According to PET-OMat-S (machine-learned potential), CuAgHgSnSe2Te2 (C2) has a VRH shear modulus G of 14.82 GPa, a Young's modulus E in the Hill approximation of 39.86 GPa, a highest Gamma-point phonon wavenumber of the calculated cell of 190.7 cm-1, a formation energy referenced to the Fmm2 phases of Ag2HgSnSe2Te2 and Cu2HgSnSe2Te2 of -2.150 meV/atom, a Hill-averaged Poisson ratio of 0.345 and a longitudinal acoustic velocity (polycrystalline average) of 3.165 km s⁻¹. At the r2SCAN+rVV10 level, Sc2CF2 (P-3m1) (remark: without LO-TO splitting) shows a top zone-centre optical mode of 660 cm-1. According to r2SCAN+rVV10, RbAc5Se8 (I-4) has a Se 4p-band center vs. VBM (occupied states) of -1.58 eV. At the r2SCAN meta-GGA level, YHfPt4Si2 (Amm2) shows a principal EFG component V_zz at the Y site of -3.53 ×10²¹ V/m², an EFG asymmetry parameter η at the Y site of 0.30 and an EFG asymmetry parameter η at the Hf site of 0.54. At the HSE06+BSE level, CaNb2O6 (C2/m) (on the lattice of SrNb2O6) shows a ground-state direct-exciton binding energy of 1.377 eV, an E_X (lowest bright state) of 4.469 eV and a RI at 589 nm (incl. excitons) of 2.054. As measured, CaNb2O6 (fersmite, Pbcn) has a refractive index of 2.08 (at 589 nm, middle principal value, natural mineral, about 6 wt% rare-earth oxides and 2 wt% TiO2). At the r2SCAN meta-GGA level, SrPdIn2Si (I4mm) shows a reflectivity at 450 nm of 58 %, a reflectivity at 550 nm of 59 %, a reflectivity at 633 nm of 53 % and a reflectivity at 650 nm of 52 %. At the r2SCAN meta-GGA level, YTaIr (Imma) (remark: metallic, and in good metals electrons carry most of the heat) shows a bulk-to-shear modulus ratio of 2.42, a longitudinal sound velocity of 4.50 km s⁻¹, a v_t of 2.32 km s⁻¹, a mean sound velocity v_m of 2.60 km s⁻¹, a Debye temperature (Θ_D) of 286 K and a minimum lattice contribution to the thermal conductivity of 0.70 W m⁻¹ K⁻¹. According to PET-OMAD-S+D3(BJ) (machine-learned potential), Mg2LaZnSb3 (P63/mmc) has a frequency of the lowest Γ-point optical mode (negative values denote imaginary frequencies) of -48.12 cm-1.